Calculated properties

HSE06 hybrid DFT gives Sr2CN2O (space group R-3m) a conventional cell volume (hexagonal axes) of 305.2 Å³ and a number of formula units Z of 3.